Simulation summary

r2SCAN+rVV10 gives P2Se [P21/m, No. 11] (at 600 kelvin) a lattice thermal conductivity within one 100 nm grain (a) of 1.7 W/(m K), a lattice thermal conductivity within one 100 nm grain (b) of 7.5 W/(m K) and a lattice thermal conductivity within one 100 nm grain (c) of 0.59 W/(m K).